Compound	Symmetry	Case	Functional	Remark	Result	lab value
Sc6SbSe2S3	C2/m	-	r2SCAN	-	average Bader charge of Sc 1.60 e; average Bader charge of Sb -1.58 e; average Bader charge of Se -1.44 e; average Bader charge of S -1.71 e	-
Ag2ZrS3	C2/m	-	r2SCAN	-	elastic shear modulus 10.5 GPa; modulus of elasticity in tension 28.8 GPa; Poisson ratio 0.38; theoretical density 5.15 g/cc; bulk modulus under hydrostatic loading 25.6 GPa; universal anisotropic index 11	-
Li4SrN2	I41/amd	negative charge carriers (e⁻)	r2SCAN + spin-orbit coupling	-	absolute Seebeck coefficient S(T = 300 K) at doping level N = 1e+18 cm⁻³ -341 uV/K; absolute Seebeck coefficient S(T = 300 K) at doping level N = 1e+19 cm⁻³ -158 uV/K; absolute Seebeck coefficient S(T = 300 K) at doping level N = 1e+20 cm⁻³ -45 uV/K	-
HfZr2STe5	Cm	-	sX-LDA	-	computed band gap 0.0 eV	-
MgPtTeO6	P-31c	-	r2SCAN	-	E_hull 0.0 meV/atom; cohesive energy 4.37 eV/atom; theoretical density 7.21 g/cc; SOC-corrected formation energy -1.400 eV/atom	-
SbAsS3	Pnma	-	HSE06	-	computed band gap 1.9 eV	SbAsS3 (amorphous): optical gap = 1.93 eV (film, 298 K, indirect allowed Tauc fit, as-prepared, optical transmission)
Ca5As3H	P63/mcm	-	r2SCAN	-	principal EFG component V_zz at the As site 3.68 ×10²¹ V/m²; EFG asymmetry parameter η at the As site 0.96; magnitude of the As quadrupole coupling constant 27.6 MHz; highest zero-field quadrupole resonance frequency of the As nuclei 15.8 MHz; principal EFG component V_zz at the H site 0.054 ×10²¹ V/m²; EFG asymmetry parameter η at the H site 0.00	-
Pd4CuAl3	P4/mmm	(110) face, 8.6 Å slab	r2SCAN+SOC	-	computed band gap 0.0 eV	-
ziesite (Cu2V2O7)	-	-	r2SCAN and HSE06	-	high-frequency dielectric constant 4.11; ionic permittivity 4.23; optical index n 2.03; refractive index anisotropy (Δn) 0.210; optical reflectivity at photon energies below E_g 0.115; electronic polarizability volume 17.8 Å³ per formula unit	refractive index = 2.055 (β, at 589 nm)
BaAl2S4	I422	-	PET-OMat-S (machine-learned potential)	-	lowest zone-center optical phonon frequency (negative if imaginary) 45.43 cm-1	-
W3Se4S2	P-6m2	F_{S} defect	r2SCAN+rVV10 with HSE06 band edges	The perfect crystal gains by a distortion that a defect or a carrier set off in another calculation, so it is probably unstable at 0 K, and these numbers are for the undistorted form	unpaired electron number in the q = +1 state 0.00; unpaired electron number in the q = 0 state 1	-
HgC4N2H4Cl2	C2/m	holes	r2SCAN + spin-orbit coupling	-	absolute Seebeck coefficient S(T = 900 K) at doping level N = 1e+18 cm⁻³ 796 uV/K; absolute Seebeck coefficient S(T = 900 K) at doping level N = 1e+19 cm⁻³ 598 uV/K; absolute Seebeck coefficient S(T = 900 K) at doping level N = 1e+20 cm⁻³ 401 uV/K; absolute Seebeck coefficient S(T = 900 K) at doping level N = 1e+21 cm⁻³ 211 uV/K	-
AuSn4 (001) [Ccce]/AlGa3N4 (010) [Cm] [wurtzite (11-20)] stack	-	-	r2SCAN+rVV10	-	minimum distance across the interface d_min 2.18 Å; potential step due to the interface dipole -0.05 eV	-
La2PtP2	P63/mmc	-	r2SCAN	-	perceptual lightness L* 68; a* value -1; b* (CIELAB color) 5; C* 6	-
C6H6IP	P21/m	uniaxial strain ε = -1.6% along [010]	rVV10	-	average electron effective mass 1.17 m0	-
HfMo3C2N2	R-3m	-	HSE06	-	heat of formation -0.2 eV/atom	-